Simulation summary

Q: What does r2SCAN give for Tl2SrPu3O12 (thallium strontium plutonium oxide) (C2/m, No. 12)?
A: The electron effective mass along [010] is 3.7 m_e and the effective mass m_n* for electrons 8° away from the a axis is 33 m_e.

Q: What does r2SCAN+rVV10 give for TlAgScBr6 (thallium silver scandium bromide) (C2, No. 5)?
A: The electron eff. mass (11° off the (100) normal) is 1.9 m_e, the electron effective mass along [010] is 7.2 m_e and the electron mass 11° off the c-axis is 8.2 m_e.

Q: What does r2SCAN give for Hf2ON2 (P2_1/m, No. 11)?
A: The effective mass m_n* for electrons 4° away from the a axis is 0.31 m_e, the electron effective mass along [010] is 0.64 m_e and the effective electron mass at 4° to the ab-plane normal is 2.3 m_e.

Task: estimate the r2SCAN result for YZnAsO (R-3m, No. 166).
Answer: m_e* (∥ ab) 0.72 m_e and effective electron mass in the c direction 0.85 m_e